Calculated properties

r²SCAN+rVV10 predicts that HgZn3Te4 (space group #31) has a magnetic moment per formula unit of 0.00 μB.

r²SCAN+rVV10 predicts that LaTe2 (space group Pma2) has a total magnetic moment of 0.00 μB per formula unit.

GGA-PBE gives FeCo2 (space group #139) a total spin moment of 5.64 μB per formula unit.

r2SCAN meta-GGA gives Sc3Hf3MnSb2 (space group #189) a total spin moment of 2.39 μB per formula unit.

r2SCAN meta-GGA gives MnGe (space group P6/mmm) a magnetic moment of 2.21 μB/formula unit.

r2SCAN meta-GGA predicts that InGa3O6 (space group P21/c) has a magnetic moment of 0.00 μB per formula unit.

GGA-PBE gives RhCoPtAl3 (space group #99) (remark: another spin order may be lower) a net moment per formula unit of 0.78 μB.

PBEsol+SOC gives FePb4 (space group #124) (remark: another spin order may be lower) a total spin moment of 1.88 μB per formula unit.

r2SCAN meta-GGA predicts that Ga3PSe3 (space group #31) has a total spin moment of 0.00 μB per formula unit.

r2SCAN meta-GGA predicts that YRh3Zn2 (space group #65) (remark: the magnetic order is undecided) has a net moment of 0.73 μB/formula unit.

r2SCAN meta-GGA predicts that CaAu6Bi2 (space group #156) has a magnetic moment of 0.00 μB per formula unit.

r2SCAN meta-GGA predicts that Tl2BaSe2 (space group #164) has a magnetic moment of 0.00 μB per formula unit.

GGA-PBE predicts that NaLaRuTaO6 (space group #216) (remark: another spin order may be lower) has a magnetic moment of 0.93 μB/formula unit.

r2SCAN meta-GGA predicts that CaFe3Ru4O12 (space group #204) (remark: another spin order may be lower) has a net moment of 20.0 μB/formula unit.

PBE0 predicts that CsSbO3 (space group #12) has a magnetic moment of 0.00 μB/formula unit.

r²SCAN+U predicts that Bi2FeIrO8 (space group #65) has a net magnetic moment of 3.2 μB per formula unit.